hexagonal tantalum diphosphide (TaP$_2$) in P6/mmm by SCAN → cell volume V 43.35 Å³, number of formula units Z 1
cubic Mg$_4$GeS$_2$ in Fd$\bar{3}$m by r2SCAN → volume of the conventional unit cell (56 atoms) 1261 Å³
tetragonal CuAgZnGeS$_4$ in I$\bar{4}$ by LDA → cell volume 303.4 Å³, number of atoms in the cell 16
cubic LuRu$_2$ in Fd$\bar{3}$m by r2SCAN → volume of the unit cell 407.5 Å³, number of atoms in the cell 24
B2 AuZn by PET-MAD-S 1.6 (machine-learned potential) → unit cell volume (2 atoms) 31.20 Å³
monoclinic ordered Rb$_{0.5}$Na$_{3.5}$CoO$_3$ in C2/m by r²SCAN+U → volume of the conventional unit cell (32 atoms) 500.2 Å³, volume per atom 15.63 Å³
cubic LiBiHfTiO$_6$ in F$\bar{4}$3m by PBEsol → unit cell volume (40 atoms) 491.5 Å³
monoclinic LiAg$_3$Ir$_2$O$_6$ in C2/m by MACE-MPA-0 (machine-learned potential) → unit cell volume 314.3 Å³, number of formula units Z 2
F in I4/m by rev-vdW-DF2 (remark: doubtful: two programs disagree under rev-vdW-DF2) → unit cell volume 260.7 Å³, number of atoms in the cell 16, volume per atom 16.30 Å³
cementite (triiron carbide) by r2SCAN → volume of the unit cell (Z = 4) 154.2 Å³
InTi3Se6 in R-3 by r²SCAN+rVV10 → cell volume V (hexagonal axes, 30 atoms) 765.3 Å³
monoclinic carborundum (SiC) in Cc by PBEsol → cell volume V (24 atoms) 259.8 Å³
Pd3Pb in Pm-3m by PBEsol → unit-cell volume 65.74 Å³, number of atoms in the cell 4
rhombohedral NaCaSeCl in R3m by PET-OMat-S (machine-learned potential) → volume of the conventional unit cell (hexagonal axes, 12 atoms) 314.8 Å³
triclinic Er$_7$C$_2$NI$_{12}$ in P$\bar{1}$ by r²SCAN+rVV10 → unit cell volume 1465 Å³, number of atoms in the cell 44, volume per atom 33.29 Å³
trigonal NbMo$_3$S$_7$Se in P3m1 by GFN1-xTB (tight binding) (remark: doubtful: it relaxed to a cell whose proportions differ from the given one's by over 8%) → conventional cell volume (Z = 1) 210.7 Å³, volume per atom 17.56 Å³